| compound | system | method | ΔV on adding one Al atom [Å3] | total magnetic moment of the cell with one extra Al atom relative to the pristine cell [Bohr magnetons] |
|---|---|---|---|---|
| wurtzite cadmium(II) telluride | interstitial Al (Al(i)) | r²SCAN+rVV10 | 18.5 | 0.00 |